First-principles data

Formula  Space group  Method  Result
In2AlGaO6  R3, rhombohedral  GGA-PBE  cell volume V (hexagonal axes) 330.4 Å³; number of atoms in the cell 30
Cd2HgZnSe3S  Pmm2, orthorhombic  MACE-MPA-0 (machine-learned potential)  unit cell volume 220.3 Å³; number of formula units Z 1
BaTi2HfO6  P4/mmm, tetragonal  r²SCAN  cell volume V 118.5 Å³; number of formula units Z 1
InAl4P4Sb  Imm2, orthorhombic  r²SCAN  cell volume 460.0 Å³; number of atoms in the cell 20
RuCo2PdSi8  R3m, rhombohedral  PET-OMat-S (machine-learned potential)  unit cell volume (hexagonal axes) 512.7 Å³; number of formula units Z 3
Ca4Bi4O8IBr3  Cm  r²SCAN  volume of the conventional unit cell (40 atoms) 817.6 Å³
TiAlN2  Cm, monoclinic  MACE-MPA-0 (machine-learned potential)  cell volume V (Z = 8) 339.2 Å³
MoAs2Te2  P3m1, trigonal  optB86b-vdW  unit cell volume (5 atoms) 127.5 Å³; volume per atom 25.50 Å³
SiO2  C2/c, monoclinic  DFT-LDA  unit cell volume (24 atoms) 334.9 Å³
HfZrO4  P-4m2, tetragonal  GGA-PBE  cell volume V (6 atoms) 68.31 Å³
Y2ScZn6Al6  Fmmm, orthorhombic  HISS  volume of the unit cell 1079 Å³; number of atoms in the cell 60
MoIr3  P63/mmc  r²SCAN  conventional cell volume (Z = 2) 115.7 Å³
Ti3Cu  P4/mmm, tetragonal  GGA-PBEsol  unit cell volume 60.90 Å³; number of formula units Z 1
PdAg2Sn4  C2/m  r2SCAN+rVV10  conventional cell volume 317.9 Å³; number of formula units Z 2
body-centered cubic Rb  -  GGA-PBEsol  cell volume V 172.1 Å³; number of atoms in the cell 2
Ti2GaC  R3m, rhombohedral  HSE  unit-cell volume (hexagonal axes) 162.2 Å³; number of atoms in the cell 12; volume per atom 13.51 Å³
PtGa2V2Te7  P3m1, trigonal  r2SCAN+D4  volume of the conventional unit cell 324.4 Å³; number of atoms in the cell 12
In5AlAs4Sb2  P3m1, trigonal  SG4  cell volume 350.5 Å³; number of formula units Z 1
NiAs-type TiS  -  PET-MAD-S 1.6 (machine-learned potential)  unit cell volume (Z = 2) 59.65 Å³; volume per atom 14.91 Å³
SnO2  P3221, trigonal  GGA-PBE  unit cell volume (9 atoms) 166.1 Å³
La2CuVO6  P4/mmm, tetragonal  GGA-PBEsol  cell volume (Z = 1) 116.1 Å³
CaNiN  P-6m2  r2SCAN+rVV10  cell volume V 52.71 Å³; number of formula units Z 1; volume per atom 17.57 Å³
Sc8Si  I4/mmm, tetragonal  MACE-MPA-0 (machine-learned potential)  volume of the conventional unit cell (Z = 2) 402.9 Å³; volume per atom 22.38 Å³
SrO2  I4/mmm, tetragonal  GGA-PBE  unit cell volume 86.88 Å³; number of atoms in the cell 6
VSi2C2Sn  P3m1  GGA-PBEsol  cell volume V (6 atoms) 82.32 Å³
Sc2O2S  P-3m1, trigonal  r²SCAN  unit-cell volume 67.60 Å³; number of formula units Z 1; volume per atom 13.52 Å³
B2S2O9  C2, monoclinic  r2SCAN+rVV10  cell volume (26 atoms) 271.7 Å³; volume per atom 10.45 Å³
In3Al3N2Sb4  P3m1, trigonal  GGA-PBEsol  conventional cell volume 298.1 Å³; number of formula units Z 1
NaSnN  P63mc, hexagonal  GGA-PBEsol  cell volume (Z = 2) 104.0 Å³
LiAuO2  Cmcm  vdW-DF2  unit-cell volume (Z = 4) 219.7 Å³; volume per atom 13.73 Å³
HgZnTe2  P-4m2, tetragonal  PBE+D3(BJ)  volume of the unit cell 127.8 Å³; number of formula units Z 1; volume per atom 31.95 Å³
NaAg2F3  R-3m  r²SCAN  cell volume (hexagonal axes) 488.2 Å³; number of formula units Z 6; volume per atom 13.56 Å³